{"compound": "chalcopyrite MgSiN2", "space_group": "I-42d", "method": "r²SCAN, harmonic", "ω_upper/ω_lower of the lowest phonon gap (r2SCAN, 1 if none)": 1.02, "zero-point energy (r2SCAN) [meV per atom]": 98.6, "DFT (r2SCAN) vibrational entropy at T = 298 K [J/(mol K)]": 43.2}
{"compound": "Cd3SiO5", "space_group": "P4/nmm", "method": "r²SCAN, harmonic", "ω_upper/ω_lower of the lowest phonon gap (r2SCAN, 1 if none)": 1.49, "zero-point energy (r2SCAN) [meV per atom]": 65.0, "DFT (r2SCAN) vibrational entropy at T = 298 K [J/(mol K)]": 212.4}
{"compound": "Zn16O15Se", "space_group": "Cm", "method": "r²SCAN, harmonic", "ω_upper/ω_lower of the lowest phonon gap (r2SCAN, 1 if none)": 1.39, "zero-point energy (r2SCAN) [meV per atom]": 56.4, "DFT (r2SCAN) vibrational entropy at T = 298 K [J/(mol K)]": 736}
{"compound": "lithium titanium oxide LiTi3O6", "space_group": "C2/m", "method": "r²SCAN, harmonic", "ω_upper/ω_lower of the lowest phonon gap (r2SCAN, 1 if none)": 1, "zero-point energy (r2SCAN) [meV per atom]": 70.8, "DFT (r2SCAN) vibrational entropy at T = 298 K [J/(mol K)]": 160, "volumetric lattice heat capacity CV/V at 298 K from r2SCAN harmonic phonons [MJ/(m³·K)]": 2.968}
{"compound": "LaNi2Al3", "space_group": "P6/mmm", "system": "element: Ni", "method": "r²SCAN, harmonic", "ω_upper/ω_lower of the lowest phonon gap (r2SCAN, 1 if none)": 1, "zero-point energy (r2SCAN) [meV per atom]": 36.0, "DFT (r2SCAN) vibrational entropy at T = 298 K [J/(mol K)]": 183.6, "centroid of the Ni-projected phonon DOS calculated with r2SCAN [1/cm]": 129, "nickel mean force constant ⟨F⟩ calculated with r2SCAN [N/m]": 66, "one-dimensional root-mean-square displacement of nickel at 0 K from r2SCAN [angstrom]": 0.0503}
{"compound": "BaGe2O5", "space_group": "Cmce", "method": "r²SCAN, harmonic", "ω_upper/ω_lower of the lowest phonon gap (r2SCAN, 1 if none)": 1.04, "zero-point energy (r2SCAN) [meV per atom]": 70.2, "DFT (r2SCAN) vibrational entropy at T = 298 K [J/(mol K)]": 151.2}
{"compound": "zinc rhodium oxide Zn15RhO16", "space_group": "Cm", "method": "harmonic phonons (r²SCAN, with PBEsol+U's Born charges)", "ω_upper/ω_lower of the lowest phonon gap (r2SCAN, 1 if none)": 1.38, "zero-point energy (r2SCAN) [meV per atom]": 58.1, "DFT (r2SCAN) vibrational entropy at T = 298 K [J/(mol K)]": 730, "r2SCAN harmonic phonon heat capacity at 298 K [J/(mol K)]": 640}
{"compound": "CrB-type ScSi", "space_group": "Cmcm", "method": "r²SCAN, harmonic", "ω_upper/ω_lower of the lowest phonon gap (r2SCAN, 1 if none)": 1, "zero-point energy (r2SCAN) [meV per atom]": 47.4, "DFT (r2SCAN) vibrational entropy at T = 298 K [J/(mol K)]": 45.6}